DFT results

Compound & Symmetry & Functional & Result \\
\hline
In2Ga2Sb3As & R3m, No. 160 & LDA & DOS within ~0.2 eV of EF 0.079 states/eV per atom \\
TiIr & Pnma, No. 62 & HSE06 & DOS within ~0.2 eV of EF 0.704 states/eV per atom \\
AuAlSnTe4 & C2 & strained cells' levels (r²SCAN, without spin-orbit coupling) & valence-band deformation potential 1.9 eV \\
Rb2TlFeF6 & P2_1/c, No. 14 & r²SCAN+U & E_hull 13 meV per atom; mass density 4.90 g/cm3; SOC-corrected formation energy -2.680 eV/atom \\